First-principles data

We ran r2SCAN on orthorhombic diboron trioxide (B2O3) (space group Imm2, orthorhombic) and found that its conventional cell volume (Z = 2) is 73.60 Å³.